r²SCAN+U run on Na2GaPuBr6 [No. 146] finished: Ga 4s electron count per atom (filled states) = 1.9, centroid of the occupied Ga 4s PDOS (E_VBM = 0) = -2.99 eV, Ga 4p electron count per atom (filled states) = 0.9, Pu 6d electron count per atom (filled states) = 1.9, Pu 5f electron count per atom (filled states) = 5.2, centroid of the occupied Pu 5f PDOS (E_VBM = 0) = -0.75 eV
r²SCAN+rVV10 run on C11H20Cl3NO3 [No. 4] finished: C 2p electron count per atom (filled states) = 2.8, centroid of the occupied C 2p PDOS (E_VBM = 0) = -4.32 eV, H 1s electron count per atom (filled states) = 0.7, centroid of the occupied H 1s PDOS (E_VBM = 0) = -4.74 eV, O 2p electron count per atom (filled states) = 4.7, centroid of the occupied O 2p PDOS (E_VBM = 0) = -2.79 eV
r²SCAN run on CaCu2BS4 [No. 121] finished: Cu 3d electron count per atom (filled states) = 9.6, E_F-referenced center of mass of the occupied Cu 3d partial DOS = -2.44 eV, B 2p electron count per atom (filled states) = 2.3, S 3p electron count per atom (filled states) = 4.8, E_F-referenced center of mass of the occupied S 3p partial DOS = -3.74 eV
r²SCAN run on CaAg2Sn [No. 225] finished: Ag 4d electron count per atom (filled states) = 9.9, E_F-referenced center of mass of the occupied Ag 4d partial DOS = -5.21 eV, Sn 5s electron count per atom (filled states) = 1.6, E_F-referenced center of mass of the occupied Sn 5s partial DOS = -7.55 eV, Sn 5p electron count per atom (filled states) = 3.8, E_F-referenced center of mass of the occupied Sn 5p partial DOS = -2.58 eV
r²SCAN run on Ra2PtH4 [I4/mmm] finished: Pt 5d electron count per atom (filled states) = 9.4, centroid of the occupied Pt 5d PDOS (E_VBM = 0) = -0.89 eV, H 1s electron count per atom (filled states) = 1.5, centroid of the occupied H 1s PDOS (E_VBM = 0) = -1.83 eV
r²SCAN run on NaTl2Sc3F12 [No. 166] finished: F 2p electron count per atom (filled states) = 5.6, centroid of the occupied F 2p PDOS (E_VBM = 0) = -2.23 eV
r²SCAN run on ZrVSi [No. 129] finished: Zr 4d electron count per atom (filled states) = 3.2, E_F-referenced center of mass of the occupied Zr 4d partial DOS = -1.88 eV, V 3d electron count per atom (filled states) = 4.0, E_F-referenced center of mass of the occupied V 3d partial DOS = -1.58 eV, Si 3p electron count per atom (filled states) = 3.1, E_F-referenced center of mass of the occupied Si 3p partial DOS = -2.95 eV
r²SCAN run on Ag8In2Sn [C2/m] finished: Ag 4d electron count per atom (filled states) = 9.8, E_F-referenced center of mass of the occupied Ag 4d partial DOS = -5.15 eV, In 5s electron count per atom (filled states) = 1.3, E_F-referenced center of mass of the occupied In 5s partial DOS = -5.95 eV, In 5p electron count per atom (filled states) = 2.5, E_F-referenced center of mass of the occupied In 5p partial DOS = -3.45 eV
r²SCAN run on Sc4NiIn12 [No. 229] finished: Sc 3d electron count per atom (filled states) = 1.9, E_F-referenced center of mass of the occupied Sc 3d partial DOS = -1.80 eV, Ni 3d electron count per atom (filled states) = 9.0, E_F-referenced center of mass of the occupied Ni 3d partial DOS = -2.36 eV, In 5s electron count per atom (filled states) = 1.1, E_F-referenced center of mass of the occupied In 5s partial DOS = -5.90 eV
r²SCAN run on Co2MoSi [P4/mmm] finished: Co 3d electron count per atom (filled states) = 8.0, E_F-referenced center of mass of the occupied Co 3d partial DOS = -2.33 eV, Mo 4d electron count per atom (filled states) = 5.2, E_F-referenced center of mass of the occupied Mo 4d partial DOS = -2.97 eV, Si 3p electron count per atom (filled states) = 2.9, E_F-referenced center of mass of the occupied Si 3p partial DOS = -5.59 eV
r²SCAN run on Mg5InGa2 [No. 44] finished: Ga 4p electron count per atom (filled states) = 3.0, E_F-referenced center of mass of the occupied Ga 4p partial DOS = -2.79 eV
r²SCAN run on La10Sn3Sb3 [No. 189] finished: Sn 5p electron count per atom (filled states) = 3.0, E_F-referenced center of mass of the occupied Sn 5p partial DOS = -1.58 eV, Sb 5s electron count per atom (filled states) = 1.5, E_F-referenced center of mass of the occupied Sb 5s partial DOS = -9.31 eV, Sb 5p electron count per atom (filled states) = 3.6, E_F-referenced center of mass of the occupied Sb 5p partial DOS = -2.61 eV
r²SCAN run on Sr3Al2SnSi [No. 44] finished: Si 3p electron count per atom (filled states) = 3.7, E_F-referenced center of mass of the occupied Si 3p partial DOS = -2.05 eV
r²SCAN+rVV10 run on CsLiTcI6 [No. 149] finished: Cs 5p electron count per atom (filled states) = 6.0, centroid of the occupied Cs 5p PDOS (E_VBM = 0) = -7.69 eV, Tc 4d electron count per atom (filled states) = 5.7, centroid of the occupied Tc 4d PDOS (E_VBM = 0) = -2.72 eV, I 5p electron count per atom (filled states) = 5.4, centroid of the occupied I 5p PDOS (E_VBM = 0) = -1.47 eV
r²SCAN run on BaRhPt2Ga4 [No. 166] finished: Ba 5p electron count per atom (filled states) = 5.9, E_F-referenced center of mass of the occupied Ba 5p partial DOS = -13.66 eV, Rh 4d electron count per atom (filled states) = 8.4, E_F-referenced center of mass of the occupied Rh 4d partial DOS = -2.76 eV, Pt 5d electron count per atom (filled states) = 9.0, E_F-referenced center of mass of the occupied Pt 5d partial DOS = -3.80 eV
r²SCAN+rVV10 run on nitronium nitrate (N2O5) [No. 194] finished: N 2p electron count per atom (filled states) = 2.0, centroid of the occupied N 2p PDOS (E_VBM = 0) = -9.99 eV, O 2p electron count per atom (filled states) = 4.1, centroid of the occupied O 2p PDOS (E_VBM = 0) = -4.79 eV
r²SCAN+rVV10 run on C6H6N4O3Pb [No. 14] finished: O 2p electron count per atom (filled states) = 4.8, centroid of the occupied O 2p PDOS (E_VBM = 0) = -4.10 eV, N 2p electron count per atom (filled states) = 3.3, centroid of the occupied N 2p PDOS (E_VBM = 0) = -4.54 eV, H 1s electron count per atom (filled states) = 0.6, centroid of the occupied H 1s PDOS (E_VBM = 0) = -6.69 eV
r²SCAN run on La2Y2Si2O [No. 139] finished: Si 3p electron count per atom (filled states) = 3.2, E_F-referenced center of mass of the occupied Si 3p partial DOS = -2.00 eV, O 2p electron count per atom (filled states) = 4.8, E_F-referenced center of mass of the occupied O 2p partial DOS = -6.04 eV
r²SCAN run on Y8AsP3Se4 [R-3m] finished: Y 4d electron count per atom (filled states) = 2.0, As 4s electron count per atom (filled states) = 1.5, E_F-referenced center of mass of the occupied As 4s partial DOS = -11.51 eV, As 4p electron count per atom (filled states) = 3.9, E_F-referenced center of mass of the occupied As 4p partial DOS = -3.29 eV, P 3p electron count per atom (filled states) = 4.0
r²SCAN run on La2ZnAl3 [No. 69] finished: Al 3p electron count per atom (filled states) = 2.4, E_F-referenced center of mass of the occupied Al 3p partial DOS = -2.01 eV
r²SCAN run on NbON [No. 43] finished: Nb 4d electron count per atom (filled states) = 2.6, centroid of the occupied Nb 4d PDOS (E_VBM = 0) = -3.98 eV, O 2p electron count per atom (filled states) = 4.8, centroid of the occupied O 2p PDOS (E_VBM = 0) = -3.20 eV, N 2p electron count per atom (filled states) = 4.0, centroid of the occupied N 2p PDOS (E_VBM = 0) = -2.69 eV
r²SCAN+rVV10 run on RaNpS3 [No. 62] finished: Np 6d electron count per atom (filled states) = 2.4, Np 5f electron count per atom (filled states) = 3.9, centroid of the occupied Np 5f PDOS (E_VBM = 0) = -0.96 eV, S 3p electron count per atom (filled states) = 4.7, centroid of the occupied S 3p PDOS (E_VBM = 0) = -2.20 eV
r²SCAN+rVV10 run on CsAgUS3 [No. 63] finished: Cs 5p electron count per atom (filled states) = 6.0, centroid of the occupied Cs 5p PDOS (E_VBM = 0) = -8.67 eV, Ag 4d electron count per atom (filled states) = 9.7, centroid of the occupied Ag 4d PDOS (E_VBM = 0) = -4.51 eV, U 6d electron count per atom (filled states) = 2.4, U 5f electron count per atom (filled states) = 2.9
r²SCAN run on Y2RhSb [No. 38] finished: Y 4d electron count per atom (filled states) = 2.0, E_F-referenced center of mass of the occupied Y 4d partial DOS = -1.98 eV, Rh 4d electron count per atom (filled states) = 8.5, E_F-referenced center of mass of the occupied Rh 4d partial DOS = -1.87 eV, Sb 5s electron count per atom (filled states) = 1.5, E_F-referenced center of mass of the occupied Sb 5s partial DOS = -9.75 eV
r²SCAN+rVV10 run on SnTaS3 [No. 62] finished: Sn 5s electron count per atom (filled states) = 1.8, E_F-referenced center of mass of the occupied Sn 5s partial DOS = -5.97 eV, Sn 5p electron count per atom (filled states) = 1.7, Ta 5d electron count per atom (filled states) = 3.7, S 3p electron count per atom (filled states) = 4.5, E_F-referenced center of mass of the occupied S 3p partial DOS = -3.89 eV
r²SCAN+U run on Ba2CaCuGa2F14 [No. 15] finished: Ga 4p electron count per atom (filled states) = 0.6, centroid of the occupied Ga 4p PDOS (E_VBM = 0) = -3.94 eV, F 2p electron count per atom (filled states) = 5.7, centroid of the occupied F 2p PDOS (E_VBM = 0) = -2.46 eV
r²SCAN run on BaCu2S2 [No. 141] finished: Ba 5p electron count per atom (filled states) = 6.0, centroid of the occupied Ba 5p PDOS (E_VBM = 0) = -12.71 eV, Cu 3d electron count per atom (filled states) = 9.7, centroid of the occupied Cu 3d PDOS (E_VBM = 0) = -1.44 eV, S 3p electron count per atom (filled states) = 5.2, centroid of the occupied S 3p PDOS (E_VBM = 0) = -2.88 eV
r²SCAN+U run on BaCu2V2O8 [No. 2] finished: O 2p electron count per atom (filled states) = 4.9, centroid of the occupied O 2p PDOS (E_VBM = 0) = -2.52 eV
r²SCAN run on BaAu2AlGe [No. 129] finished: Ge 4s electron count per atom (filled states) = 1.7, E_F-referenced center of mass of the occupied Ge 4s partial DOS = -8.29 eV, Ge 4p electron count per atom (filled states) = 3.3, E_F-referenced center of mass of the occupied Ge 4p partial DOS = -2.79 eV
r²SCAN run on Ni5Cu2Zn2 [No. 2] finished: Ni 3d electron count per atom (filled states) = 8.9, E_F-referenced center of mass of the occupied Ni 3d partial DOS = -1.79 eV, Cu 3d electron count per atom (filled states) = 9.8, E_F-referenced center of mass of the occupied Cu 3d partial DOS = -3.15 eV, Zn 3d electron count per atom (filled states) = 10, E_F-referenced center of mass of the occupied Zn 3d partial DOS = -7.67 eV
r²SCAN run on YNi3P2 [No. 12] finished: Y 4d electron count per atom (filled states) = 2.3, E_F-referenced center of mass of the occupied Y 4d partial DOS = -3.30 eV, Ni 3d electron count per atom (filled states) = 8.9, E_F-referenced center of mass of the occupied Ni 3d partial DOS = -2.32 eV, P 3p electron count per atom (filled states) = 3.8, E_F-referenced center of mass of the occupied P 3p partial DOS = -5.16 eV
r²SCAN+U run on Ba2Mo2F11 [No. 145] finished: Ba 5p electron count per atom (filled states) = 5.9, centroid of the occupied Ba 5p PDOS (E_VBM = 0) = -11.10 eV, Mo 4d electron count per atom (filled states) = 3.6, centroid of the occupied Mo 4d PDOS (E_VBM = 0) = -3.39 eV, F 2p electron count per atom (filled states) = 5.7, centroid of the occupied F 2p PDOS (E_VBM = 0) = -4.33 eV